Simulation summary

diamond-cubic Ge in No. 227, nearest-neighbor C_Ge–Sb_Ge pair
functional: HSE06
remark: shallow levels aren't counted
stable charge state for all Fermi levels in the gap: 1 e

K3Ba2PuO6 in No. 12
functional: r2SCAN shifted to the HSE06 gap
energy at which direct absorption first reaches 1 per micrometre: 3.78 eV
computed absorption onset energy minus bandgap: 0.70 eV
energy at which direct absorption first reaches 10 per micrometre: 5.15 eV
absorption coefficient at 589 nm from direct transitions: 0.00 per μm
ideal solar conversion efficiency of a 0.5 micron thick PV cell without phonon-assisted absorption: 0.4 %

TiSnO4 in I41md, holes
functional: HSE06 + SOC
maximum PF/τ at 300 K: 5.3 ×10¹⁰ W/(m K² s)
maximum PF/τ at 600 K: 14 ×10¹⁰ W/(m K² s)
maximum PF/τ at 900 K: 25 ×10¹⁰ W/(m K² s)

Ca2PdSn2 in No. 127
functional: r2SCAN
imaginary part of the dielectric constant due to interband transitions at 0.5 eV: 3.3
imaginary part of the dielectric constant due to interband transitions at 0.75 eV: 5.0
imaginary part of the dielectric constant due to interband transitions at 1 eV: 22
imaginary part of the dielectric constant due to interband transitions at 1.25 eV: 34
imaginary part of the dielectric constant due to interband transitions at 1.5 eV: 32
imaginary part of the dielectric constant due to interband transitions at 2 eV: 18